Computed values

crystal  space group  theory  result
Hf3AlAs  Cmcm, no. 63  PBEsol  cell volume V 408.5 Å³; number of formula units Z 4
ordered Sr2.5Ca0.5Ag2Li  C2/m, no. 12  PET-OMat-S (machine-learned potential)  unit-cell volume (24 atoms) 752.5 Å³; volume per atom 31.36 Å³
In2Al2N3P  Pmm2, no. 25  PET-OMAD-S (machine-learned potential)  cell volume 118.7 Å³; number of atoms in the cell 8
TaNb2Sb3  Imm2, no. 44  r2SCAN+rVV10  volume of the conventional unit cell 504.2 Å³; number of formula units Z 4